r2SCAN gives F on O's site in ZrSiO4 (I41/amd) (remark: the host may rearrange around F_O(-1)) a metastable (0/-) acceptor level above the valence band of 4.23 eV.
r2SCAN gives Ge on La's site in hexagonal La2O3 (P-3m1) a metastable (+/0) donor level above the valence band of 3.18 eV, a metastable (0/-) acceptor level above the valence band of 2.09 eV, a metastable (-/2-) double acceptor level above the valence band of 4.14 eV and a metastable (2-/3-) triple acceptor level above the valence band of 3.47 eV.
r2SCAN gives Ga_{Hf}–Sc_{Hf} in HZO (HfZrO4) (Pc) (an ordered alloy) (remark: Ga_Hf–Sc_Hf(-4) can rearrange into a lower defect; some electrons of Ga_Hf–Sc_Hf(-4) may be the host's own; the host may rearrange around Ga_Hf–Sc_Hf(-4)) a metastable (3-/4-) transition level above the valence band of 4.48 eV.
r2SCAN gives C_{Si}–O_{i} in beta-silicon nitride (remark: C_Si–O_i can rearrange into a lower defect) a metastable (-/2-) double acceptor level above the valence band of 1.64 eV and a metastable (2-/3-) triple acceptor level above the valence band of 4.89 eV.
r2SCAN gives Nb on Hf's site next to a vacancy of Hf in monoclinic HfO2 (P21/c) (remark: the host may rearrange around Nb_Hf–v_Hf(+1); the host may rearrange around Nb_Hf–v_Hf(0); Nb_Hf–v_Hf can rearrange into a lower defect) a metastable (+/0) donor level above the valence band of 1.02 eV.
r2SCAN predicts that B_{Si}–F_{O} in sinoite (disilicon dinitride oxide) (remark: B_Si–F_O(-2) is lower with its parts further apart; the host may rearrange around B_Si–F_O(-2)) has a metastable (-/2-) double acceptor level above the valence band of 5.13 eV.
r2SCAN predicts that As on Ge's site next to As on Ge's site in rutile GeO2 (P42/mnm) has a metastable (2+/+) double donor level above the valence band of 2.33 eV and a metastable (+/0) donor level above the valence band of 2.05 eV.
HSE06 gives Sn_{Si}–F_{i} in silicon (Si) a metastable (+/0) donor level above the valence band of 1.03 eV, a metastable (+/0) donor level below the conduction band of 0.11 eV, a metastable (0/-) acceptor level above the valence band of 0.38 eV and a metastable (0/-) acceptor level below the conduction band of 0.76 eV.